## LiCo2Ge (Fm-3m)
PET-OMAD-S (machine-learned potential) results
lowest optical phonon at the zone centre (negative if imaginary): 231.6 cm⁻¹
mean linear thermal expansion coefficient at 300 K: 10.79 10⁻⁶/K
mean Grüneisen parameter at 300 K: 1.599
heat capacity at constant pressure at 300 K: 85.84 J/(mol K)
entropy at 298.15 K: 91.04 J/(mol K)

## BaCaSi (Pnma)
PET-OMAD-S (machine-learned potential) results
lowest optical phonon at the zone centre (negative if imaginary): 52.92 cm⁻¹
mean linear thermal expansion coefficient at 300 K: 16.17 10⁻⁶/K
mean Grüneisen parameter at 300 K: 1.215
heat capacity at constant pressure at 300 K: 73.17 J/(mol K)
entropy at 298.15 K: 119.04 J/(mol K)

## La₃AlO (Pm3̄m)
DFT-r2SCAN results
lowest optical phonon at the zone centre (negative if imaginary): 90.89 cm⁻¹
mean linear thermal expansion coefficient at 300 K: 10.11 10⁻⁶/K
mean Grüneisen parameter at 300 K: 1.384
heat capacity at constant pressure at 300 K: 120.70 J/(mol K)
entropy at 298.15 K: 188.45 J/(mol K)

## RuB (P-6m2)
DFT-r2SCAN results
lowest optical phonon at the zone centre (negative if imaginary): 534.3 cm⁻¹
mean linear thermal expansion coefficient at 300 K: 5.117 10⁻⁶/K
thermal expansion coefficient across the c axis at 300 K: 5.269 10⁻⁶/K
thermal expansion coefficient along the c axis at 300 K: 4.813 10⁻⁶/K
mean Grüneisen parameter at 300 K: 1.613
heat capacity at constant pressure at 300 K: 37.52 J/(mol K)

## A15 V₃Pd
DFT-r2SCAN results
lowest optical phonon at the zone centre (negative if imaginary): 91.62 cm⁻¹
mean linear thermal expansion coefficient at 300 K: 7.261 10⁻⁶/K
mean Grüneisen parameter at 300 K: 1.596
heat capacity at constant pressure at 300 K: 96.92 J/(mol K)
entropy at 298.15 K: 117.28 J/(mol K)

## CdAsP (I212121)
PET-OMAD-S (machine-learned potential) results
lowest optical phonon at the zone centre (negative if imaginary): 54.98 cm⁻¹
mean linear thermal expansion coefficient at 300 K: 8.790 10⁻⁶/K
mean Grüneisen parameter at 300 K: 0.686
heat capacity at constant pressure at 300 K: 69.48 J/(mol K)
entropy at 298.15 K: 106.68 J/(mol K)

## Al₃NPAs (Imm2)
DFT-PBEsol results
lowest optical phonon at the zone centre (negative if imaginary): 95.78 cm⁻¹
mean linear thermal expansion coefficient at 300 K: 3.629 10⁻⁶/K
mean Grüneisen parameter at 300 K: 0.551
heat capacity at constant pressure at 300 K: 121.80 J/(mol K)
entropy at 298.15 K: 127.56 J/(mol K)

## CaNbNO2 (P4mm)
DFT-r2SCAN results
lowest optical phonon at the zone centre (negative if imaginary): 136.6 cm⁻¹
mean Grüneisen parameter at 300 K: 0.562
heat capacity at constant pressure at 300 K: 96.95 J/(mol K)
entropy at 298.15 K: 103.90 J/(mol K)

## 2H delafossite AuAlO₂
DFT-PBEsol results
lowest optical phonon at the zone centre (negative if imaginary): 58.36 cm⁻¹
mean linear thermal expansion coefficient at 300 K: 6.880 10⁻⁶/K
thermal expansion coefficient across the c axis at 300 K: 8.255 10⁻⁶/K
thermal expansion coefficient along the c axis at 300 K: 4.130 10⁻⁶/K
mean Grüneisen parameter at 300 K: 1.400
heat capacity at constant pressure at 300 K: 74.72 J/(mol K)

## Cd₂SeTe (I4̄2d)
PET-OMAD-S (machine-learned potential) results
lowest optical phonon at the zone centre (negative if imaginary): 35.03 cm⁻¹
mean linear thermal expansion coefficient at 300 K: 4.441 10⁻⁶/K
mean Grüneisen parameter at 300 K: 0.465
heat capacity at constant pressure at 300 K: 97.08 J/(mol K)
entropy at 298.15 K: 183.80 J/(mol K)

## Sc₂AlN₃ (P3̄m1)
DFT-PBEsol results
lowest optical phonon at the zone centre (negative if imaginary): 185.8 cm⁻¹
mean linear thermal expansion coefficient at 300 K: 7.841 10⁻⁶/K
thermal expansion coefficient across the c axis at 300 K: 7.664 10⁻⁶/K
thermal expansion coefficient along the c axis at 300 K: 8.194 10⁻⁶/K
mean Grüneisen parameter at 300 K: 1.789
heat capacity at constant pressure at 300 K: 110.88 J/(mol K)

## Ca2MgSe3 (P-3m1)
DFT-r2SCAN results
lowest optical phonon at the zone centre (negative if imaginary): 90.55 cm⁻¹
mean linear thermal expansion coefficient at 300 K: 15.32 10⁻⁶/K
thermal expansion coefficient across the c axis at 300 K: 15.69 10⁻⁶/K
thermal expansion coefficient along the c axis at 300 K: 14.59 10⁻⁶/K
mean Grüneisen parameter at 300 K: 1.593
heat capacity at constant pressure at 300 K: 145.38 J/(mol K)

## Sr₂TiNbO₆ (I4/m)
PET-OMAD-S (machine-learned potential) results
lowest optical phonon at the zone centre (negative if imaginary): 49.53 cm⁻¹
mean linear thermal expansion coefficient at 300 K: 9.219 10⁻⁶/K
thermal expansion coefficient across the c axis at 300 K: 14.56 10⁻⁶/K
thermal expansion coefficient along the c axis at 300 K: -1.458 10⁻⁶/K
mean Grüneisen parameter at 300 K: 1.736
heat capacity at constant pressure at 300 K: 204.4 J/(mol K)

## HgInAsSe (R3m)
DFT-PBEsol results
lowest optical phonon at the zone centre (negative if imaginary): 27.70 cm⁻¹
mean linear thermal expansion coefficient at 300 K: 5.504 10⁻⁶/K
mean Grüneisen parameter at 300 K: 0.626
heat capacity at constant pressure at 300 K: 96.40 J/(mol K)
entropy at 298.15 K: 176.84 J/(mol K)

## MgAgAs-type LuNiSb
DFT-PBEsol results
lowest optical phonon at the zone centre (negative if imaginary): 161.4 cm⁻¹
mean linear thermal expansion coefficient at 300 K: 10.26 10⁻⁶/K
mean Grüneisen parameter at 300 K: 1.645
heat capacity at constant pressure at 300 K: 72.66 J/(mol K)
entropy at 298.15 K: 107.04 J/(mol K)

## Ga2AlP2N (Cm)
DFT-r2SCAN results
lowest optical phonon at the zone centre (negative if imaginary): 122.8 cm⁻¹
mean linear thermal expansion coefficient at 300 K: 4.995 10⁻⁶/K
mean Grüneisen parameter at 300 K: 0.826
heat capacity at constant pressure at 300 K: 121.44 J/(mol K)
entropy at 298.15 K: 127.86 J/(mol K)